DFT results

Within SevenNet-l3i5 (machine-learned potential), Hf₂Ni (#140) is found to have a unit cell volume of 214.6 Å³ and a number of atoms in the cell of 12.
Within vdW-DF3-opt1, Cs₂Sr₄BiSbO₁₀ (#12) is found to have a unit cell volume of 609.9 Å³ and a number of atoms in the cell of 36.
NiCo₆Ge (#187) was studied in SevenNet-l3i5 (machine-learned potential), where its unit cell volume (8 atoms) equals 89.61 Å³.
Within MS-PBEl, ZrAuGaSn (#2) is found to have a unit cell volume of 76.27 Å³ and a number of atoms in the cell of 4.
Co₄Ni (#71) was studied in MACE-MPA-0 (machine-learned potential), where its unit cell volume equals 109.4 Å³ and its number of atoms in the cell equals 10.
AgTaWMo (#47) was studied in rSCAN, where its unit cell volume equals 65.84 Å³ and its number of atoms in the cell equals 4.
HfTiW₂Si₄ (#25) was studied in SevenNet-0 (machine-learned potential), where its unit cell volume (8 atoms) equals 124.8 Å³.
Within PBEsol, Na2O2 (P-62m) is found to have a unit cell volume (12 atoms) of 147.2 Å³.
Within r²SCAN+rVV10, BaNi₄O₇ (#176) is found to have a unit cell volume (24 atoms) of 287.0 Å³.
Al₂(AsO₄)(OH)₃ (#12) was studied in r2SCAN, where its unit cell volume equals 530.4 Å³, its number of formula units Z equals 4 and its volume per atom equals 10.20 Å³.
YScN2 (P4/mmm) was studied in PBEsol, where its unit cell volume equals 51.37 Å³ and its number of formula units Z equals 1.
Within PBEsol, Hf₃Ti₂TaN₆ (#12) is found to have a unit cell volume (Z = 2) of 253.7 Å³.
Na2TiO3 (C2/c) was studied in r2SCAN, where its unit cell volume equals 317.8 Å³ and its number of atoms in the cell equals 24.
Within PBEsol, SrCuSeF (#129) is found to have a unit cell volume (Z = 2) of 141.2 Å³ and a volume per atom of 17.65 Å³.
Within r2SCAN, NaYS₂ (#166) is found to have a unit cell volume (hexagonal axes) of 271.9 Å³, a number of formula units Z of 3 and a volume per atom of 22.66 Å³.
Within r2SCAN, YbZn₂P₂ (#164) is found to have a unit cell volume (Z = 1) of 92.15 Å³.
TiSbS₄ (#12) was studied in r²SCAN+rVV10, where its unit cell volume (Z = 2) equals 260.4 Å³.
Ti₂ZrSe₂Te₄ (#156) was studied in r²SCAN+rVV10, where its unit cell volume equals 250.2 Å³, its number of atoms in the cell equals 9 and its volume per atom equals 27.80 Å³.
CdHg₄S₅ (#44) was studied in Stillinger-Weber (force field), where its unit cell volume equals 501.4 Å³ and its number of formula units Z equals 2.
Within vdW-DF-C09, CuSi₂P₃ (#8) is found to have a unit cell volume of 217.0 Å³ and a number of atoms in the cell of 12.
Within PET-OMat-S (machine-learned potential), TiWNbC₂ (#160) is found to have a unit cell volume (hexagonal axes, Z = 3) of 184.1 Å³.
Ti₂Fe₂RhPtAl₂ (#115) was studied in r2SCAN, where its unit cell volume (Z = 1) equals 107.8 Å³ and its volume per atom equals 13.48 Å³.
Yb (Fm-3m) was studied in AM05, where its unit cell volume equals 132.8 Å³ and its number of atoms in the cell equals 4.
Within HSE06, TlCuSe (#62) is found to have a unit cell volume (12 atoms) of 289.1 Å³.
Within r2SCAN, Rh8Ir (I4/mmm) is found to have a unit cell volume of 247.9 Å³, a number of atoms in the cell of 18 and a volume per atom of 13.77 Å³.
Within r²SCAN+rVV10, CsBi₂VO₆ (#29) is found to have a unit cell volume (40 atoms) of 756.4 Å³ and a volume per atom of 18.91 Å³.
Within PBEsol, Co₃Au₃Sn₂ (#166) is found to have a unit cell volume (hexagonal axes, Z = 3) of 394.5 Å³.
Within PBEsol, Sc2Zr3S7 (C2/m) is found to have a unit cell volume (24 atoms) of 469.0 Å³.
Within PBE, In₂ScGaAl₂N₆ (#8) is found to have a unit cell volume (24 atoms) of 315.8 Å³.
Within r2SCAN, RuO2 (P42/mnm) is found to have a unit cell volume (Z = 2) of 62.88 Å³.
NbCo₂Pt (#225) was studied in PBEsol, where its unit cell volume equals 208.2 Å³, its number of formula units Z equals 4 and its volume per atom equals 13.01 Å³.
Within WC, Zn₂ScAl₃O₈ (#166) is found to have a unit cell volume (hexagonal axes) of 424.9 Å³ and a number of atoms in the cell of 42.